Computed values

According to DFT-HSE06, zinc at an interstitial site (Znᵢ) in amorphous Al₂O₃ (remark: this method failed its lab check; a learned potential made the glass) has a site-to-site spread (1σ) of the (+2/+1) transition level above the valence band maximum of 0.58 eV, a site-to-site spread (1σ) of the (+1/0) transition level above the valence band maximum of 0.26 eV and a site-to-site spread (1σ) of the (+2/0) transition level above the valence band maximum of 0.36 eV. According to DFT-HSE06, a carbon atom occupying a zirconium site (C_Zr) in amorphous ZrO₂ (remark: this method failed its lab check; a learned potential made the glass; the carrier often lies away from the defect) has a site-to-site spread (1σ) of the (+1/0) transition level above the valence band maximum of 0.26 eV, a site-to-site spread (1σ) of the (0/-1) transition level above the valence band maximum of 0.26 eV and a site-to-site spread (1σ) of the (-1/-2) transition level above the valence band maximum of 0.26 eV.